First-principles data

Q: What does r²SCAN give for a (103)-oriented surface of tetragonal BaMn₂Ge₂ (I4/mmm, No. 139)?
A: The surface energy γ is 0.78 J/m2.

Q: What does r2SCAN+rVV10 give for the (100) surface of Cs2UO2(NO3)4 (P21/c)?
A: The surface energy γ is 0.23 J/m2.

Task: estimate the r²SCAN result for a (101)-oriented surface of orthorhombic Sc₃Zr₂Ni₅Sn₅ (Imm2, No. 44) (non-spin-polarized).
Answer: surface energy γ 1.59 J/m2

Q: What does r²SCAN give for the (10-3) surface of ZnGaAl2SiN5 (P21)?
A: The surface energy γ is 2.06 J/m2.